Simulation summary

PbF₄ (space group I4/mmm) by PBEsol+D3(BJ) → unit-cell volume (Z = 2) 141.6 Å³
Pb₃ZnO₄ (space group P4/mmm) by r2SCAN+rVV10 → volume of the unit cell 136.2 Å³, number of formula units Z 1
Ga₄P₃As (space group Amm2) by LDA → volume of the conventional unit cell 325.0 Å³, number of formula units Z 2
InBPAs (space group Pmn2₁) by MACE-MPA-0 (machine-learned potential) → conventional cell volume (8 atoms) 156.9 Å³
Mn₄Te₃Se (space group Pm3̄m) by PBE (remark: not the ground state) → unit cell volume 181.3 Å³, number of formula units Z 1
wurtzite BP by LAK → unit cell volume (4 atoms) 47.24 Å³, volume per atom 11.81 Å³
Al2SnSiO7 (space group Cm) by MACE-MPA-0 (machine-learned potential) → unit cell volume 253.9 Å³, number of formula units Z 2, volume per atom 11.54 Å³
Ti₄In (space group Immm) by HSE06 → cell volume V 180.3 Å³, number of atoms in the cell 10
SnBiSbTe₄ (space group R3m) by LDA → cell volume V (hexagonal axes, 21 atoms) 672.2 Å³
Y3Sc2Si3 (space group P63/mcm) by PBE → volume of the conventional unit cell 359.4 Å³, number of atoms in the cell 16
MnPd₃ (space group P6₃/mmc) by r2SCAN → unit cell volume 119.8 Å³, number of atoms in the cell 8
Ca₄AsS₂Cl (space group I4/mmm) by vdW-DF → volume of the conventional unit cell (16 atoms) 411.3 Å³
Ni2In-type Zr₂Al by r2SCAN → conventional cell volume (Z = 2) 123.4 Å³
Ho(TeO₃)Cl (space group Pnma) by r2SCAN+rVV10 → cell volume V 451.0 Å³, number of formula units Z 4, volume per atom 18.79 Å³
Rh₂NiCu₂ (space group Immm) by SevenNet-0 (machine-learned potential) → unit cell volume (Z = 2) 127.5 Å³, volume per atom 12.75 Å³
HgWI6 (space group P42/mcm) by r2SCAN+rVV10 → cell volume V 713.8 Å³, number of atoms in the cell 16
Ta₃MoAl₂C₂ (space group P3m1) by r2SCAN → volume of the conventional unit cell (8 atoms) 112.1 Å³
Sc₆MnGa₂ (space group P6̄2m) by r2SCAN → unit cell volume (Z = 1) 190.2 Å³, volume per atom 21.13 Å³
AlN by PBE → cell volume 42.58 Å³, number of formula units Z 2
Ta2CO (space group P3m1) by MS1 → volume of the unit cell (Z = 1) 54.23 Å³
Ba₂Ag₅Sn₃ (space group Ibam) by r2SCAN+rVV10 → unit-cell volume (Z = 4) 1032 Å³, volume per atom 25.80 Å³
WRuN₂ (space group Pmm2) by RPBE → cell volume (Z = 1) 43.99 Å³
In₂Al₂NAs₃ (space group Cm) by PET-OMat-S+D3(BJ) (machine-learned potential) → unit cell volume (16 atoms) 345.0 Å³
tetragonal PbTiO3 (space group P4mm) by PBEsol (remark: doubtful: it relaxed to a cell whose proportions differ from the given one's by over 8%) → cell volume V (Z = 1) 62.65 Å³